compound	space group	method	remark	result
cuprokalininite (copper thiochromite)	-	r2SCAN	-	unit cell volume (56 atoms) 952.0 Å³; volume per atom 17.00 Å³
In3NPAs	P3m1, trigonal	LDA	-	unit cell volume 133.7 Å³; number of atoms in the cell 6
Zr3WCoRuSi3	Pm, monoclinic	MACE-MPA-0 (machine-learned potential)	-	unit cell volume (9 atoms) 143.1 Å³
Hf9W4Se	P63/mmc	r2SCAN	-	unit cell volume (Z = 2) 569.0 Å³
C6H6N2O5	P21/c, monoclinic	HSE06+D3	-	unit cell volume 762.3 Å³; number of atoms in the cell 76
TiCoGe	P-62m	r2SCAN	-	unit cell volume 122.9 Å³; number of atoms in the cell 9
cubic sodium chlorate	-	LAK	-	unit cell volume (Z = 4) 269.4 Å³; volume per atom 13.47 Å³
La3Ti2N3O4	Immm, orthorhombic	RPBE	-	unit cell volume (Z = 2) 332.5 Å³; volume per atom 13.85 Å³
D023 HfAl3	I4/mmm	revTPSS	-	unit cell volume (16 atoms) 268.3 Å³
GaMo4S8	F-43m	r2SCAN	-	unit cell volume 938.1 Å³; number of atoms in the cell 52; volume per atom 18.04 Å³
Mg2SiGeSb4	I-4	LDA	-	unit cell volume 482.1 Å³; number of formula units Z 2
WRuIr2	P4/mmm, tetragonal	PBEsol	-	unit cell volume 56.65 Å³; number of formula units Z 1
Fe2Co3Pd2	C2/m, monoclinic	MACE-MPA-0 (machine-learned potential)	-	unit cell volume (14 atoms) 179.1 Å³
rubidium tetrachloropalladate	P4/mmm, tetragonal	r²SCAN+rVV10	-	unit cell volume (7 atoms) 219.2 Å³
Sr3Au2O4	C2/m, monoclinic	r2SCAN	-	unit cell volume (Z = 4) 671.0 Å³; volume per atom 18.64 Å³
TiIrSi2	Pmn21	PET-OMat-S (machine-learned potential)	-	unit cell volume 113.9 Å³; number of formula units Z 2
Ti3F11	C2, monoclinic	r²SCAN+U	-	unit cell volume (28 atoms) 511.0 Å³
VFeCoRh	Pmmm, orthorhombic	r2SCAN	doubtful	unit cell volume 49.87 Å³; number of formula units Z 1
MgZnAl4O8	F-43m, cubic	PBEsol	-	unit cell volume 532.5 Å³; number of formula units Z 4
SrCd2F6	C2/m, monoclinic	HSE06	-	unit cell volume 317.0 Å³; number of formula units Z 2
nitrosyl bromide	Pnma, orthorhombic	vdW-DF3-opt2	-	unit cell volume 234.9 Å³; number of atoms in the cell 12; volume per atom 19.58 Å³
SrTe3	P-421m, tetragonal	r2SCAN	-	unit cell volume (Z = 2) 269.5 Å³
GaMgBi2	P4/mmm, tetragonal	BEEF-vdW	-	unit cell volume (4 atoms) 110.9 Å³
Q-phase sodium niobate	-	r2SCAN	-	unit cell volume 237.8 Å³; number of formula units Z 4